tetragonal Pd3SiY (P4mm, #99) by r2SCAN => E_hull 54 meV per atom, crystal binding energy relative to isolated atoms 5.11 eV per atom, electronic DOS g(E_F) 0.53 per eV per atom, band value of the electronic specific heat coefficient 6.25 mJ/(mol K²), density 8.22 g/cm3
orthorhombic Rh3Sn (Fmmm, #69) by PBEsol+DMFT => electronic specific heat coefficient 19.172 mJ/(mol K²)
Ta2O5-Bi2O3 glass (47 mol% Bi2O3, balance Ta2O5) by r2SCAN+rVV10 (remark: a learned potential made the glass) => vibrational entropy at 300 K 2.92 k_B per atom, ZPE 62.0 meV per atom
Fe2VSe4 (Cm) by r2SCAN+rVV10 => E_hull 97 meV per atom, crystal binding energy relative to isolated atoms 4.17 eV per atom, electronic DOS g(E_F) 0.48 per eV per atom, band value of the electronic specific heat coefficient 7.84 mJ/(mol K²), density 5.38 g/cm3
orthorhombic B2C14Ca (Fmm2, #42) by first-order quasi-harmonic phonons in HSE06 (with r2SCAN's k-mesh correction) => average linear thermal expansion coefficient at 300 K (HSE06) 3.6 10⁻⁶/K, mean linear thermal expansion coefficient from 300 to 1000 K calculated with HSE06 5.1 10⁻⁶/K, thermodynamic Grüneisen parameter at 300 K calculated with the HSE06 hybrid functional 0.28, rate of pressure rise with temperature at constant volume (HSE06, 300 K) 0.38 MPa/K, K_R (300 K, HSE06) 36.0 GPa, C_p(300 K) from HSE06 165 J/(mol K)
rhombohedral Ba2BiCaO6 (R-3, #148) by r2SCAN => E_hull 69 meV per atom, crystal binding energy relative to isolated atoms 4.80 eV per atom, electronic DOS g(E_F) 0.60 per eV per atom, band value of the electronic specific heat coefficient 14.0 mJ/(mol K²), density 6.36 g/cm3, formation energy with SOC -2.201 eV per atom
cubic AuMoZr2 (Fm-3m, #225) by PBEsol+DMFT => electronic specific heat coefficient 8.780 mJ/(mol K²)
orthorhombic N3NiTi2V2 (Cmcm, #63) by PET-OMat, harmonic, at constant volume, on a structure that the potential relaxed and DFT didn't => MLIP harmonic C_V(298 K) 154.4 J/(mol K)
FeTe2 (Pa-3) by r2SCAN => E_hull 47 meV per atom, crystal binding energy relative to isolated atoms 3.11 eV per atom, electronic DOS g(E_F) 0.46 per eV per atom, band value of the electronic specific heat coefficient 3.27 mJ/(mol K²), density 6.97 g/cm3, formation energy with SOC -0.036 eV per atom [measured: FeTe2 (Pnnm): cohesive energy 3.02 eV per atom (atomization enthalpy at 298 K, from formation enthalpy), density 8.094 g/cm³ (300 K); FeTe2 (ε, Pnnm): formation enthalpy -17.3 kcal/mol (298 K)]
orthorhombic CaIn5Ir2 (Immm, #71) by r2SCAN => E_hull 75 meV per atom, crystal binding energy relative to isolated atoms 3.89 eV per atom, electronic DOS g(E_F) 0.41 per eV per atom, band value of the electronic specific heat coefficient 7.76 mJ/(mol K²), density 9.16 g/cm3, formation energy with SOC -0.337 eV per atom
orthorhombic Ni2PdPtV2 (Pmm2, #25) by PBEsol+DMFT => electronic specific heat coefficient 17.862 mJ/(mol K²)
orthorhombic SSe2SnY4 (Imma, #74) by r2SCAN+rVV10 => E_hull 47 meV per atom, crystal binding energy relative to isolated atoms 5.49 eV per atom, electronic DOS g(E_F) 0.31 per eV per atom, band value of the electronic specific heat coefficient 5.92 mJ/(mol K²), density 5.59 g/cm3, formation energy with SOC -1.821 eV per atom